DFT results

Calculations on the (0001) face of hexagonal hafnium diboride with r2SCAN meta-GGA (remark: on the Hf side of (0001), next to Hf) yield an activation barrier Ea for dissociative adsorption of CH4(g) calculated with the r2SCAN functional of 0.463 eV, a TS energy for CH4 bond scission calculated with the r2SCAN meta-GGA of 0.46 eV and a DFT-r2SCAN energy of side-by-side CH4 dissociation products of -1.59 eV.